crystal; symmetry; functional; result
trigonal potassium hexafluoroplumbate; No. 163; GGA-PBEsol; "volume of the unit cell 355.1 Å³; number of formula units Z 2"
tetragonal GeZrSi2O8; No. 119; GGA-PBE; "volume of the conventional unit cell 252.4 Å³; number of formula units Z 2; volume per atom 10.52 Å³"
cubic RhPS; No. 198; HSE; "cell volume V 177.5 Å³; number of formula units Z 4"
monoclinic calcium chromium tantalum oxide Ca2CrTaO6; No. 12; GGA-PBEsol; cell volume (20 atoms) 228.4 Å³
tetragonal barium hydride chloride; No. 129; r²SCAN; "conventional cell volume 140.2 Å³; number of atoms in the cell 6"
CoPt3Al4; R3; PET-OMat-S (machine-learned potential); volume of the unit cell (hexagonal axes, 24 atoms) 341.1 Å³
monoclinic aluminum gallium phosphide AlGa5P6; No. 8; GFN1-xTB (tight binding); cell volume V (24 atoms) 535.4 Å³
orthorhombic Ni3GeSbAs; No. 63; r²SCAN; "cell volume V 717.1 Å³; number of atoms in the cell 48"
TiNb2S4; Pnnm; GGA-PBEsol; "unit cell volume 233.2 Å³; number of formula units Z 2; volume per atom 16.66 Å³"
orthorhombic ordered AuGe0.5Si0.5S2; No. 42; PET-OMat-S (machine-learned potential); "unit cell volume 692.8 Å³; number of atoms in the cell 32"
orthorhombic BaV(BF4)F6; No. 62; r²SCAN; unit cell volume (Z = 4) 806.5 Å³
cubic intermetallic Ta7Ir; No. 229; HSE12s; "unit cell volume 276.5 Å³; number of atoms in the cell 16"